r²SCAN+rVV10 run on NbRb₃Po₂Se₂ (space group #42) finished: mean Bader effective charge QB of Rb = 0.79 e, mean Bader effective charge QB of Nb = 1.51 e, mean Bader effective charge QB of Po = -0.95 e, mean Bader effective charge QB of Se = -0.99 e
DFT (r2SCAN) run on Cu₃Tm₂CsSe₅ (space group #63) finished: a-axis electron effective mass = 0.24 m₀, me* along b = 1.5 m₀, electron effective mass along c = 1.7 m₀
hybrid DFT (HSE06) run on ZnGaInO₄ (space group #10), complex of a W-for-In substitution and an In-site vacancy, ordered alloy structure (remark: W_In(+3) may not be converged) finished: association energy for EF at midgap (positive = bound) = 3.73 eV
DFT-PBEsol run on CoRhRu (space group #156) finished: net magnetization = 0.60 μB/atom
r²SCAN with HSE06 band edges run on Sr2ScGaS5 (space group Cmc21), Zr on Sc's site (remark: further charges may be stable) finished: PL FWHM (300 K, hole capture, initial charge 0) = 0.35 eV
PET-OMat-S (machine-learned potential) run on Al₂GaLa₂Ge (space group #187) (remark: without LO-TO splitting) finished: ω_max(Γ) = 336 1/cm
DFT (r2SCAN) run on LaAuAl (space group Pnma), (001) surface, ending in La over AuAl finished: mean in-plane tensile surface stress = 0.3 N/m
r²SCAN+rVV10 run on VS₂ (space group #187) finished: ⟨V_Bader⟩(V) = 8.8 Å³, ⟨V_Bader⟩(S) = 24.4 Å³
DFT-PBEsol run on InAl₇As₅Bi₃ (space group #160) finished: lowest zone-center optical phonon frequency (negative if imaginary) = 21.72 1/cm
DFT (r2SCAN) run on A15 Mo₃Ge (space group #223) finished: V/N = 15.0 Å^3/atom
DFT-PBEsol run on Pb4GeS3Se2 (space group I4mm), on the lattice of Pb4SnS3Se2 finished: lowest zone-center optical phonon frequency (negative if imaginary) = -95.08 1/cm
DFT (r2SCAN) run on CrHf₂B₂ (space group #127) finished: modulus of the Cr atomic spin moment with SO coupling = 1.84 Bohr magnetons
r²SCAN+rVV10 run on La6Sb3TeSe2 (space group C2/m) finished: V/N = 32.4 Å^3/atom
r²SCAN+rVV10 with HSE06 band edges run on Pm-3m SrTiO3(110) on F-43m ZnS(110) finished: valence-band offset (SrTiO₃ minus ZnS) = -1.91 eV, conduction-band offset (SrTiO₃ minus ZnS) = -1.97 eV
r²SCAN+rVV10 run on PbK₈Te₆ (space group #121) finished: wavelength of the dip in R(λ) = 510 nm, dip reflectance = 13 %
r²SCAN+rVV10 run on ZnGa₂O₄(110) [Fd3̄m]/MgB₇(010) [Imma] interface finished: work of separation W_sep = 3.10 J m⁻², shortest film–substrate distance = 1.49 Å, interface dipole = 0.676 eV
hybrid DFT (HSE06) run on α-cristobalite SiO₂ (space group #92), (100) in-plane biaxial strain of +1% finished: lattice constant c = 7.170 Å, D_calc = 2.140 g/cm³, mean nearest-neighbour distance = 1.608 Å, shortest Si–neighbor distance in the first coordination shell = 1.607 Å, maximum first-shell bond length around silicon = 1.609 Å; vs experiment: unstrained SiO2 (cristobalite, P41212): density = 2.26 g/cm³ (X-ray density, phase in fly ash sintered at 1200 C, X-ray diffraction); unstrained SiO2 (low-cristobalite, P41212): a = 4.97, c = 6.94 Å
DFT (r2SCAN) run on Mo₅Zr (space group #12) finished: D(EF) = 0.49 per eV per atom
DFT (r2SCAN) run on Zn₁₀LaBa (space group #47) finished: La NQCC (absolute value) = 8.54 MHz, highest La NQR frequency = 1.81 MHz
DFT (r2SCAN) run on Zr₄CSb₂N (space group #164) finished: Fermi-level DOS including spin-orbit effects = 0.45 per eV per atom
DFT (r2SCAN) run on RbSnS₂O₈ (space group #147) finished: m* of holes parallel to the (001) plane = 19 m₀, mh* along c = 44 m₀
DFT (r2SCAN) run on Ga₅Ag₅Mg₂ (space group #12) finished: energy width ΔE of the hyperbolic window = 0.00 eV, average interband contribution to Im(ε) in the 800–2500 nm range = 61
HSE06+SOC run on SnAg₂SiS₄ (space group #31), hole-type charge carriers finished: peak thermoelectric power factor per relaxation time at room temperature = 23 ×10¹⁰ W/(m K² s), peak thermoelectric power factor per relaxation time at 600 K = 46 ×10¹⁰ W/(m K² s), peak thermoelectric power factor per relaxation time at 900 K = 64 ×10¹⁰ W/(m K² s)
ensemble Monte Carlo (on r²SCAN's valleys corrected by HSE06) run on Ga₄SbP₃ (space group #215) finished: electron vd,max = 1.514 10⁷ cm/s, average electron velocity over the first 50 nm at 100 kV/cm = 2.54 10⁷ cm/s, electron drift velocity under an applied field of 100 kV/cm = 0.79 10⁷ cm/s